{"compound": "TiVNi2Si2Ge2", "space_group": "Fmmm", "method": "r2SCAN", "cell volume [Å³]": 413.1, "number of formula units Z": 4}
{"compound": "LuCdAsSe", "space_group": "Pnma", "method": "r²SCAN+rVV10", "conventional cell volume [Å³]": 389.9, "number of formula units Z": 4, "volume per atom [Å³]": 24.37}
{"compound": "Ag6Cl5F", "space_group": "C2/m", "method": "r2SCAN", "unit-cell volume (Z = 2) [Å³]": 482.4}
{"compound": "NiIn3", "space_group": "Pm-3m", "method": "PBEsol", "volume of the conventional unit cell [Å³]": 78.26, "number of atoms in the cell": 4, "volume per atom [Å³]": 19.56}
{"compound": "Ca3MnS4", "space_group": "R-3m", "method": "r2SCAN", "cell volume V (hexagonal axes, 24 atoms) [Å³]": 518.4}
{"compound": "Ni3CoPt4", "space_group": "C2/m", "method": "EAM (force field)", "unit cell volume [Å³]": 202.9, "number of atoms in the cell": 16}
{"compound": "BaSr3S4", "space_group": "P63/mmc", "method": "PBEsol", "volume of the conventional unit cell [Å³]": 446.3, "number of atoms in the cell": 16}
{"compound": "ScFe6Ga6", "space_group": "Immm", "method": "r2SCAN", "unit-cell volume [Å³]": 359.8, "number of formula units Z": 2}
{"compound": "ScGeTe3", "space_group": "P21/m", "method": "r²SCAN+rVV10", "unit cell volume [Å³]": 296.7, "number of formula units Z": 2, "volume per atom [Å³]": 29.67}
{"compound": "PbTaO4", "space_group": "C2/c", "method": "r²SCAN+rVV10", "unit cell volume [Å³]": 637.4, "number of atoms in the cell": 48}
{"compound": "hexagonal LiCdBO3", "method": "r2SCAN", "volume of the unit cell [Å³]": 194.8, "number of atoms in the cell": 18}
{"compound": "Ac3GeSe2", "space_group": "Immm", "method": "r²SCAN+rVV10", "conventional cell volume [Å³]": 391.4, "number of atoms in the cell": 12}
{"compound": "Hf2Ge", "space_group": "I4/mcm", "method": "r2SCAN", "conventional cell volume (12 atoms) [Å³]": 229.4}
{"compound": "β-RuP4", "space_group": "P-1", "method": "OFR2", "conventional cell volume (Z = 3) [Å³]": 233.1, "volume per atom [Å³]": 15.54}
{"compound": "NaAg3HfS4", "space_group": "P-43m", "method": "SOGGA11", "unit-cell volume (Z = 1) [Å³]": 253.3}
{"compound": "YC", "space_group": "P-6m2", "method": "PBEsol", "cell volume V (Z = 1) [Å³]": 32.31, "volume per atom [Å³]": 16.15}
{"compound": "Ba2H3NSe6", "space_group": "P-62m", "method": "PET-MAD-S 1.6+D3(BJ) (machine-learned potential)", "unit cell volume (Z = 1) [Å³]": 285.2}
{"compound": "Al2PAs", "space_group": "P2_1/m", "method": "LDA", "conventional cell volume [Å³]": 175.0, "number of formula units Z": 2}
{"compound": "zinc-blende ZnO", "method": "r2SCAN", "conventional cell volume [Å³]": 95.06, "number of atoms in the cell": 8, "volume per atom [Å³]": 11.88}
{"compound": "Zr4TiO10", "space_group": "Immm", "method": "r2SCAN", "volume of the conventional unit cell [Å³]": 319.1, "number of formula units Z": 2}
{"compound": "KGeNO", "space_group": "Pmmn", "method": "r2SCAN", "cell volume V (8 atoms) [Å³]": 99.27}
{"compound": "BiP4TaO10", "space_group": "Pc", "method": "PBE", "volume of the conventional unit cell (32 atoms) [Å³]": 496.2}
{"compound": "Nb4B2SnS", "space_group": "P-6m2", "method": "r2SCAN", "cell volume V (8 atoms) [Å³]": 122.6, "volume per atom [Å³]": 15.33}
{"compound": "CoPd2Al8", "space_group": "C2/m", "method": "r2SCAN", "unit cell volume [Å³]": 334.4, "number of formula units Z": 2, "volume per atom [Å³]": 15.20}